Computed values

Calculations on Li2BaPH [No. 63] with r²SCAN yield a conventional cell volume (Z = 4) of 355.8 Å³ and a volume per atom of 17.79 Å³.
With GGA-PBE, we obtain for TaNb2CN2 [No. 71] a conventional cell volume (12 atoms) of 131.2 Å³.
With GGA-PBEsol, we obtain for TaNbCo4Mo2 [No. 115] a conventional cell volume of 104.7 Å³ and a number of formula units Z of 1.
Calculations on ScPdCu [No. 63] with GGA-PBEsol yield a conventional cell volume of 191.1 Å³ and a number of formula units Z of 4.
Calculations on KBaFe2O6 [No. 123] with r²SCAN yield a conventional cell volume of 115.8 Å³ and a number of atoms in the cell of 10.
With GFN1-xTB (tight binding), we obtain for PbRu3O8 [No. 12] a conventional cell volume of 283.5 Å³ and a number of formula units Z of 2.
Calculations on Ge2SnS3 [No. 164] with r²SCAN yield a conventional cell volume (Z = 1) of 126.9 Å³ and a volume per atom of 21.16 Å³.
Calculations on Hf2Ru [No. 123] with N12 yield a conventional cell volume of 108.5 Å³, a number of formula units Z of 2 and a volume per atom of 18.09 Å³.
With GGA-PBEsol, we obtain for ordered Si0.25Ge0.75 [No. 44] a conventional cell volume of 354.3 Å³, a number of atoms in the cell of 16 and a volume per atom of 22.14 Å³.
With HSE06+D3, we obtain for WMoTe2Se2 [P-6m2] a conventional cell volume (6 atoms) of 125.1 Å³.
Calculations on nickeline (NiAs) [P63/mmc] with GGA-PBE yield a conventional cell volume (4 atoms) of 58.41 Å³.
With LDA, we obtain for elpasolite Cs2NaInF6 a conventional cell volume of 647.1 Å³, a number of formula units Z of 4 and a volume per atom of 16.18 Å³.
With GGA-PBEsol, we obtain for Nb2CN [No. 44] a conventional cell volume of 170.7 Å³, a number of atoms in the cell of 16 and a volume per atom of 10.67 Å³.
Calculations on CdHg2Te3 [No. 9] with r²SCAN yield a conventional cell volume of 849.8 Å³ and a number of formula units Z of 4.
With r²SCAN, we obtain for Na3LiFe4O12 [No. 148] a conventional cell volume (hexagonal axes) of 1258 Å³ and a number of formula units Z of 6.
With PET-OMat-S (machine-learned potential), we obtain for MgZn2O3 [No. 119] a conventional cell volume of 148.0 Å³ and a number of atoms in the cell of 12.
With GAM, we obtain for Zr2MnIr2NiAl2 [No. 42] a conventional cell volume of 964.4 Å³, a number of atoms in the cell of 64 and a volume per atom of 15.07 Å³.
With SCAN+rVV10, we obtain for Rb2NaInI4 [No. 10] a conventional cell volume of 344.2 Å³, a number of formula units Z of 1 and a volume per atom of 43.02 Å³.
Calculations on Zr3Ti6C2N [No. 12] with PET-MAD-S 1.6 (machine-learned potential) yield a conventional cell volume of 371.0 Å³ and a number of formula units Z of 2.
With optB88-vdW, we obtain for YbFe2O4 [No. 166] a conventional cell volume (hexagonal axes) of 258.9 Å³, a number of formula units Z of 3 and a volume per atom of 12.33 Å³.
With r2SCAN+U, we obtain for Bi2NiTiO6 [No. 146] a conventional cell volume (hexagonal axes) of 374.1 Å³ and a number of formula units Z of 3.
With GGA-PBE, we obtain for Ga7Sb4As3 [R3m] a conventional cell volume (hexagonal axes, 42 atoms) of 1150 Å³.
Calculations on cubic double perovskite Rb2NaBiF6 with r²SCAN yield a conventional cell volume of 724.8 Å³ and a number of formula units Z of 4.
With r²SCAN, we obtain for Li2PtTeO6 [Pnn2] a conventional cell volume (20 atoms) of 208.6 Å³ and a volume per atom of 10.43 Å³.